Simulation summary

Meep, on r²SCAN run on Sc6NbO12 in R-3, No. 148 finished: extinction ratio of the wire grid at 248 nm = 14.4 dB, wire-grid polarizer transmittance at 248 nm = 61 %
r2SCAN meta-GGA run on KZn2(BO3)Br2 in R32, No. 155 finished: max. phonon frequency = 1335 1/cm, highest Γ-point LO phonon wavenumber = 1318 1/cm, centroid of the phonon DOS = 342 1/cm, Debye temperature θD from the average phonon frequency = 657 K, largest phonon band gap = 287 1/cm, ZPE = 63.7 meV per atom
r2SCAN meta-GGA run on RuPt2Al3 in P4/mmm, No. 123 finished: interband part of Im ε(ω) at a photon energy of 0.5 eV = 48, interband part of Im ε(ω) at a photon energy of 0.75 eV = 21, interband part of Im ε(ω) at a photon energy of 1 eV = 19, interband part of Im ε(ω) at a photon energy of 1.25 eV = 22, interband part of Im ε(ω) at a photon energy of 1.5 eV = 17, interband part of Im ε(ω) at a photon energy of 2 eV = 15
r2SCAN meta-GGA run on Sc2ZnGa2 in C2/m finished: ΔHf = -0.61 eV/atom
r²SCAN with HSE06 band edges run on BaAl2Sb2O7 in R32, Sb on Al's site (remark: further charges may be stable) finished: no-phonon line energy for electron trapping by the defect in charge state +1 = 2.94 eV, Franck–Condon relaxation energy on electron trapping by the +1 charge state = 1.12 eV, average phonon energy for electron capture in charge state +1 = 63 meV, lower-bound Huang-Rhys factor for capture of an electron by the defect with charge +1 = 17.9, classical nonradiative multiphonon (NMP) barrier for electron capture in charge state +1 = 0.73 eV, peak emission energy Eem for electron capture at charge +1 (if radiative) = 1.82 eV
dielectric-dependent PBE0 run on a-SiO2 on top of GaN (remark: a learned potential made the glass) finished: theoretical electronic band gap of the insulating layer = 9.830 eV
r2SCAN meta-GGA run on La8In in C2/m finished: La 5d contribution to N(EF) in states per eV per La atom = 1.16, La 4f contribution to N(EF) in states per eV per La atom = 0.13, In 5s contribution to N(EF) in states per eV per In atom = 0.022, In 5p contribution to N(EF) in states per eV per In atom = 0.34
r²SCAN+rVV10 run on AcHg2In in Cmcm, No. 63 finished: bulk modulus B0 = 58 GPa